r2SCAN+rVV10 with HSE06 band edges gives Td-WTe2/1L α-In2Se3 (octahedral In down) (remark: this method failed a lab check: a barrier's change between two contacts, against spectra) an n-type barrier height of -0.143 eV and a p-type barrier height of 1.68 eV.
r2SCAN+U with the gap of HSE06, with independent particles gives Ni5O8 in R-3m an optical constant k of the film at 365 nm of 1.38 and a film refractive index at 365 nm of 3.71.
hybrid DFT (HSE06) predicts that the (110) surface of tetragonal Mo3Nb2Ta in P4/mmm (4.5 Å thin film) has a near-Fermi-level density of states (DOS, window half-width ≈ 0.2 eV) of 0.901 states/eV per atom.
the study of adsorption in HSE06 (starting from r2SCAN's structures) gives the (111) surface of cubic Zn2Zr4N in Fd-3m a hydrogen adsorption energy calculated with the HSE06 hybrid functional of -1.47 eV.
DFT (r2SCAN) predicts that Ca2MgZn3Sn4 in P-4m2 has a bare plasma frequency ωpl of 4.51 eV, a Fermi velocity vF (rms) of 9.88 ×10⁵ m/s, a ρλ of 27.4 ×10⁻¹⁶ Ω m², a lowest free-carrier plasma energy of 1.37 eV, a maximum plasma frequency of 5.44 eV and a ρλ product along the best axis of 19.5 ×10⁻¹⁶ Ω m².
r2SCAN+rVV10 gives CeBr4 in P2/c a main component Vzz of the EFG tensor at Ce of -5.99 ×10²¹ V/m² and an EFG asymmetry parameter η at the Ce site of 0.84.
DFT (r2SCAN) gives monoclinic InNi2Sc4Ge4 in C2/m a 5p-projected electron count per In site in the occupied bands of 2.3, an occupied In 5p band center relative to the Fermi level of -3.55 eV, a 4s-projected electron count per Ge site in the occupied bands of 1.4, an occupied Ge 4s band center relative to the Fermi level of -9.17 eV, a 4p-projected electron count per Ge site in the occupied bands of 3.2 and an occupied Ge 4p band center relative to the Fermi level of -3.24 eV.
r2SCAN+rVV10 gives orthorhombic ZnErRbTe3 in Cmcm an electron effective mass me* along the a direction of 0.21 m_e, a c-axis electron effective mass of 1.0 m_e and an electron m* (∥ b) of 2.9 m_e.